{"compound": "CsEuMgS3", "space_group": "Cmcm, No. 63", "method": "r2SCAN+rVV10", "net magnetic moment μ [Bohr magnetons per atom]": 1.00}
{"compound": "Zr3Ti3SiAs2", "space_group": "P-62m, No. 189", "method": "r2SCAN", "modulus of the arsenic nuclear quadrupole coupling e²Qq/h [MHz]": 4.68, "highest ν_NQR(As) [MHz]": 2.34}
{"compound": "FrTi3F9", "space_group": "C2/m, No. 12", "method": "HSE06", "max. abs. magnetic moment per Ti atom (within atomic spheres) [Bohr magnetons]": 1.00}
{"compound": "Co9FeO20", "space_group": "P-1", "method": "r2SCAN+U+rVV10", "hole effective mass along [100] [m0]": 7.5}